Calculated properties

crystal	symmetry	theory	result
orthorhombic RuCo2O4	Imma	CHGNet 0.3.0 (machine-learned potential)	unit cell volume (Z = 4) 293.5 Å³
tetragonal MgCaO2	P4/nmm	vdW-DF3-opt2	unit cell volume 102.0 Å³; number of atoms in the cell 8
hexagonal TaGe	P63/mmc	MACE-MPA-0 (machine-learned potential)	conventional cell volume (Z = 2) 67.12 Å³; volume per atom 16.78 Å³
Bi23MoAs8Se24	Cm	r²SCAN+rVV10	conventional cell volume (Z = 2) 3301 Å³
GeSi5C2	R3m	PET-MAD-S 1.6 (machine-learned potential)	volume of the unit cell (hexagonal axes, 24 atoms) 360.0 Å³
Au4Cd	R-3m	GGA-PBE	unit cell volume (hexagonal axes, Z = 3) 277.4 Å³
InGaN2	R3m	revPBE+D3(BJ)	volume of the unit cell (hexagonal axes) 165.4 Å³; number of formula units Z 3
Y2RhIr3P4	P-4m2	r²SCAN	conventional cell volume 160.6 Å³; number of atoms in the cell 10
orthorhombic PbTe	Cmcm	rev-vdW-DF2	unit cell volume 271.6 Å³; number of formula units Z 4; volume per atom 33.95 Å³
tetragonal Ag4BaSb2	P42/mnm	r²SCAN	unit cell volume (Z = 2) 340.3 Å³
orthorhombic Mo4W4V	Fmmm	r²SCAN	volume of the unit cell (Z = 4) 557.3 Å³
ZrTiAg	P4/mmm	EAM (force field)	volume of the conventional unit cell (Z = 2) 117.4 Å³